Calculated properties

Q: What does rVV10 give for trigonal TiP$_2$O$_6$F$_2$ [P-3m1, No. 164]?
A: The unit cell volume is 142.7 Å³ and the number of formula units Z is 1.

Task: estimate the r²SCAN+U+rVV10 result for monoclinic NiPdCl$_4$ [P2$_1$/m, No. 11].
Answer: unit cell volume (Z = 2) 251.2 Å³